According to HSE06, tetragonal TiPtAl5 (P4/mmm, No. 123) has a min. optical phonon freq. at Γ (imag. as negative) of 126.0 1/cm.
According to HSE06 + spin-orbit coupling, orthorhombic Ca2CdAs2 (Cmc21, No. 36) has an undoped Seebeck coefficient at 900 K of -396 uV/K.
At the r2SCAN level, Sr2Rh4BiAs3 (P-4m2) shows a formation energy from the elements of -0.70 eV atom⁻¹.
According to r2SCAN, monoclinic SrBiO2(NO3) (Cm, No. 8) (remark: signs depend on the cell's orientation) has a piezo coefficient d31 of 0.7 pC/N, a piezo coefficient d32 of -1.3 pC/N, a piezo coefficient d33 of -1.6 pC/N and a piezo coefficient d35 of 0.7 pC/N.
At the rev-vdW-DF2 level, Bi2MgTe4 (R-3m) shows a formation energy from the elements of -0.40 eV atom⁻¹.
According to r2SCAN, the 121Sb Mössbauer spectrum of Ti2MnPdSb2 (R3m) has an average isomer shift relative to InSb of 2.43 mm/s.
At the vdW-DF-cx level, Rh2Ni3 (I4/mmm) shows a density of states within about 0.2 eV of the Fermi energy of 1.933 states/eV per atom, a spin polarisation of the electronic states near the Fermi level of -12.58 % and a largest local magnetic moment (spin contribution) of 0.371 Bohr magnetons.
At the r²SCAN+rVV10 level, a rhombohedral NiS (10-11)/tetragonal NiF2 (100) junction (remark: this method failed a lab check: work of separation) shows an ideal work of separation (W_sep) of 0.69 J/m^2.
According to LDA, monoclinic Pb4S2SeTe (Cm, No. 8) (remark: doubtful: it includes the strain energy of another functional's geometry) has a formation energy from the elements of -0.52 eV atom⁻¹.
At the HSE06 level, triclinic C18H17ClO2S (P-1, No. 2) shows a calculated band gap Eg of 4.06 eV.
At the r²SCAN+rVV10 level, orthorhombic Ba3LaSe4 (Cmmm, No. 65) shows a minimum La–Se interatomic distance of 3.09 Å and a minimum Ba–Se interatomic distance of 3.23 Å.
At the r2SCAN level, rhombohedral Zr4Ru2Rh (R-3m, No. 166) shows an average Zr Bader charge of 1.44 e, an average Ru Bader charge of -2.12 e and an average Rh Bader charge of -1.52 e.